- C₂₀H₁₈ in C2, #5, +2.4% biaxial strain in the (001) plane: HSE06+D3 d_max from C to its first coordination shell 1.506 Å, lattice strain perpendicular to the (001) planes -3.504 %